Computed values

Task: estimate the r²SCAN result for MoSI [F-43m, #216] (T/K = 300).
Answer: 50% thermal conductivity accumulation frequency at 100 nm grain size 54 cm⁻¹ and 90% thermal conductivity accumulation frequency at 100 nm grain size 92 cm⁻¹

Q: What does r2SCAN+U give for CoRhAsO6 [P-31c, #163] (T/K = 600)?
A: The 50% thermal conductivity accumulation frequency at 100 nm grain size is 105 cm⁻¹ and the 90% thermal conductivity accumulation frequency at 100 nm grain size is 233 cm⁻¹.

Task: estimate the r2SCAN+rVV10 result for Sc2GeTe4 [C2/m, #12] (T/K = 300).
Answer: 50% thermal conductivity accumulation frequency at 100 nm grain size 44 cm⁻¹ and 90% thermal conductivity accumulation frequency at 100 nm grain size 177 cm⁻¹

Q: What does r2SCAN+rVV10 give for PtTe2F [C2/m, #12] (T/K = 300)?
A: The 50% thermal conductivity accumulation frequency at 100 nm grain size is 54 cm⁻¹ and the 90% thermal conductivity accumulation frequency at 100 nm grain size is 96 cm⁻¹.

Q: What does r²SCAN give for Cu2InGaO4 [P-3m1, #164] (T/K = 300)?
A: The 50% thermal conductivity accumulation frequency at 100 nm grain size is 97 cm⁻¹ and the 90% thermal conductivity accumulation frequency at 100 nm grain size is 218 cm⁻¹.

Q: What does r²SCAN give for Na2Cu2Si4O11 [P-1, #2] (T/K = 600)?
A: The 50% thermal conductivity accumulation frequency at 100 nm grain size is 84 cm⁻¹ and the 90% thermal conductivity accumulation frequency at 100 nm grain size is 478 cm⁻¹.

Task: estimate the r2SCAN+U result for Ca2NiTiO6 [R-3, #148] (T/K = 300).
Answer: 50% thermal conductivity accumulation frequency at 100 nm grain size 183 cm⁻¹ and 90% thermal conductivity accumulation frequency at 100 nm grain size 385 cm⁻¹

Q: What does r²SCAN give for TbBi2O4Cl [P4/mmm, #123] (T/K = 600)?
A: The 50% thermal conductivity accumulation frequency at 100 nm grain size is 69 cm⁻¹ and the 90% thermal conductivity accumulation frequency at 100 nm grain size is 342 cm⁻¹.

Q: What does r²SCAN give for CaAlF5 [P2_1/c, #14] (T/K = 300)?
A: The 50% thermal conductivity accumulation frequency at 100 nm grain size is 102 cm⁻¹ and the 90% thermal conductivity accumulation frequency at 100 nm grain size is 458 cm⁻¹.

Task: estimate the r2SCAN+rVV10 result for CsYCdSe3 [Cmcm, #63] (T/K = 300).
Answer: 50% thermal conductivity accumulation frequency at 100 nm grain size 49 cm⁻¹ and 90% thermal conductivity accumulation frequency at 100 nm grain size 147 cm⁻¹

Task: estimate the r²SCAN result for Ag2PdPt3S8 [P2/m, #10] (T/K = 600).
Answer: 50% thermal conductivity accumulation frequency at 100 nm grain size 46 cm⁻¹ and 90% thermal conductivity accumulation frequency at 100 nm grain size 159 cm⁻¹

Q: What does r²SCAN give for Li8PbO6 [R-3, #148] (T/K = 300)?
A: The 50% thermal conductivity accumulation frequency at 100 nm grain size is 73 cm⁻¹ and the 90% thermal conductivity accumulation frequency at 100 nm grain size is 269 cm⁻¹.